Simulation summary

crystal, space group, functional, result
PuI2F, "R3m, #160", r2SCAN+rVV10, Bader volume averaged over Pu sites 19.7 Å³; Bader volume averaged over I sites 43.7 Å³; Bader volume averaged over F sites 11.6 Å³
SiSe2F5, "C2/m, #12", r2SCAN+rVV10, stiffness matrix element C11 41.6 GPa; stiffness matrix element C12 21.8 GPa; stiffness matrix element C13 30.8 GPa; stiffness matrix element C22 198 GPa; stiffness matrix element C23 18.5 GPa; stiffness matrix element C33 37.1 GPa
ordered W0.5Mo0.5, "Fd-3m, #227", PBEsol+SOC, ρ(300 K) 7.1 μΩ·cm
Fe5Al6, "I4/mmm, #139", r2SCAN, a* − b* -1.3